Within r2SCAN meta-GGA, orthorhombic GaPt$_{2}$UGe (Cmme) is found to have a volume of the conventional unit cell (Z = 4) of 376.0 Å³.

Within HSE06 hybrid DFT, tetragonal Al$_{3}$SnGd (I4mm) is found to have a volume of the conventional unit cell (10 atoms) of 218.9 Å³.

Within DFT (PBEsol), fluorite calcium difluoride is found to have a volume of the conventional unit cell (12 atoms) of 159.8 Å³.

Within EAM (force field), tetragonal Pt$_{2}$CoMo (P4/mmm) is found to have a volume of the conventional unit cell of 56.80 Å³ and a number of atoms in the cell of 4.

Within r²SCAN+rVV10, cubic MnTa (Pm-3m) is found to have a volume of the conventional unit cell (Z = 1) of 28.01 Å³.

Within MACE-MPA-0 (machine-learned potential), CdSnO3 (Pca21) is found to have a volume of the conventional unit cell (Z = 4) of 257.5 Å³.

monoclinic ZnAgLa$_{2}$ (Pm) was studied in BEEF-vdW, where its volume of the conventional unit cell (Z = 1) equals 114.3 Å³.

Within r²SCAN+rVV10, Ge2TeSe (P21/m) is found to have a volume of the conventional unit cell (8 atoms) of 210.3 Å³.